Ag3(PO4)2 (space group P-1) was studied in DFT (r2SCAN), where its mean Bader basin volume V_Bader of Ag equals 16.9 Å3, its mean Bader basin volume V_Bader of P equals 2.9 Å3 and its mean Bader basin volume V_Bader of O equals 14.2 Å3.
Ba5Pu2O12 (space group P-1) was studied in r2SCAN+U, where its mean Bader basin volume V_Bader of Ba equals 25.9 Å3, its mean Bader basin volume V_Bader of Pu equals 13.0 Å3 and its mean Bader basin volume V_Bader of O equals 16.6 Å3.
Pd5Cu2Au (space group Immm) was studied in DFT (r2SCAN), where its mean Bader basin volume V_Bader of Pd equals 15.2 Å3, its mean Bader basin volume V_Bader of Cu equals 11.3 Å3 and its mean Bader basin volume V_Bader of Au equals 18.1 Å3.
Sc2BiAs (space group P63/mmc) was studied in DFT (r2SCAN), where its mean Bader basin volume V_Bader of Sc equals 11.9 Å3, its mean Bader basin volume V_Bader of Bi equals 38.7 Å3 and its mean Bader basin volume V_Bader of As equals 32.4 Å3.
RaAcAgTe3 (space group Cmcm) was studied in r2SCAN+rVV10, where its mean Bader basin volume V_Bader of Ag equals 23.9 Å3, its mean Bader basin volume V_Bader of Ra equals 33.4 Å3, its mean Bader basin volume V_Bader of Ac equals 26.6 Å3 and its mean Bader basin volume V_Bader of Te equals 45.6 Å3.
Within r2SCAN+U, NiAu2InO6 (space group C2/c) is found to have a mean Bader basin volume V_Bader of Ni of 8.2 Å3, a mean Bader basin volume V_Bader of Au of 16.1 Å3, a mean Bader basin volume V_Bader of In of 12.1 Å3 and a mean Bader basin volume V_Bader of O of 11.0 Å3.
Ti2Ta4Nb5 (space group P-1) was studied in DFT (r2SCAN), where its mean Bader basin volume V_Bader of Ti equals 12.0 Å3, its mean Bader basin volume V_Bader of Ta equals 20.2 Å3 and its mean Bader basin volume V_Bader of Nb equals 18.3 Å3.
Within r2SCAN+U+rVV10, Hg2V3Br8 (space group C2/m) is found to have a mean Bader basin volume V_Bader of Hg of 43.0 Å3, a mean Bader basin volume V_Bader of V of 10.8 Å3 and a mean Bader basin volume V_Bader of Br of 33.1 Å3.
Within r2SCAN+rVV10, C14H14N4O6 (space group P-1) is found to have a mean Bader basin volume V_Bader of C of 8.3 Å3, a mean Bader basin volume V_Bader of H of 3.7 Å3, a mean Bader basin volume V_Bader of O of 16.5 Å3 and a mean Bader basin volume V_Bader of N of 14.2 Å3.
LiZnBO3 (space group P-1) was studied in DFT (r2SCAN), where its mean Bader basin volume V_Bader of Li equals 3.0 Å3, its mean Bader basin volume V_Bader of Zn equals 10.3 Å3, its mean Bader basin volume V_Bader of B equals 1.5 Å3 and its mean Bader basin volume V_Bader of O equals 14.8 Å3.
KCuScS3 (space group P21/m) was studied in DFT (r2SCAN), where its mean Bader basin volume V_Bader of K equals 20.8 Å3, its mean Bader basin volume V_Bader of Cu equals 12.1 Å3, its mean Bader basin volume V_Bader of Sc equals 10.1 Å3 and its mean Bader basin volume V_Bader of S equals 29.7 Å3.
Within DFT (r2SCAN), YMo2Ge2C (space group P4/mmm) is found to have a mean Bader basin volume V_Bader of Y of 15.6 Å3, a mean Bader basin volume V_Bader of Mo of 15.2 Å3, a mean Bader basin volume V_Bader of Ge of 19.9 Å3 and a mean Bader basin volume V_Bader of C of 11.7 Å3.
SrCaRh2Zn (space group Imm2) was studied in DFT (r2SCAN), where its mean Bader basin volume V_Bader of Sr equals 18.7 Å3, its mean Bader basin volume V_Bader of Ca equals 14.5 Å3, its mean Bader basin volume V_Bader of Rh equals 27.0 Å3 and its mean Bader basin volume V_Bader of Zn equals 19.0 Å3.
Within DFT (r2SCAN), CeAm2O6 (space group P-3m1) is found to have a mean Bader basin volume V_Bader of Ce of 14.9 Å3, a mean Bader basin volume V_Bader of Am of 15.1 Å3 and a mean Bader basin volume V_Bader of O of 12.2 Å3.
Within r2SCAN+rVV10, C16H13NO3 (space group P21) is found to have a mean Bader basin volume V_Bader of C of 9.7 Å3, a mean Bader basin volume V_Bader of H of 5.8 Å3, a mean Bader basin volume V_Bader of O of 16.8 Å3 and a mean Bader basin volume V_Bader of N of 13.3 Å3.
Y2Ni4GaSn3 (space group P-4m2) was studied in DFT (r2SCAN), where its mean Bader basin volume V_Bader of Y equals 16.3 Å3, its mean Bader basin volume V_Bader of Ni equals 16.5 Å3, its mean Bader basin volume V_Bader of Ga equals 17.1 Å3 and its mean Bader basin volume V_Bader of Sn equals 22.4 Å3.